At the PW91 level, the point defect Hf_{i}^{0} in Hf2IrAgSn2 (No. 160) (24-atom supercell) (remark: doubtful: the moment doesn't fit the electron count, so bands are partly filled on this k-mesh) shows a calculated energy of the lowest unoccupied state relative to the highest occupied state of 0.000 eV.
According to r²SCAN, Nb5MoC3N3 (P3m1) has a unit-cell parameter a of 3.013 Å, a lattice parameter c of 16.51 Å, a theoretical density of 8.174 g/cm3, a ⟨dNN⟩ of 2.186 Å, a shortest Nb–neighbor distance in the first coordination shell of 2.162 Å and a longest center-to-vertex distance in the Nb coordination polyhedron of 2.312 Å.
At the G₀W₀@r2SCAN level, Ba2CdB6O12 (R-3) shows a calculated direct–fundamental quasiparticle gap difference (G₀W₀, electron–hole interaction neglected) of 0.54 eV.
According to r²SCAN, SrThAs2 (No. 141) has a formation enthalpy of -1.58 eV per atom.